First-principles data

| Formula | Space group | Theory | Remark | Result |
|---|---|---|---|---|
| CuPt2ScO6 | Pm | DFT (r2SCAN) | the magnetic order is undecided | total spin moment per formula unit 0.00 μB |
| rhombohedral TiNaNCl | R3m, No. 160 | DFT-PBE | another spin order may be lower | total magnetic moment per formula unit 1.01 μB |
| CoTe | P63/mmc | DFT (r2SCAN) | - | magnetic moment per formula unit 0.00 μB |
| InZr2NS2 | R-3m | r²SCAN+rVV10 | - | total magnetic moment 0.00 μB/formula unit |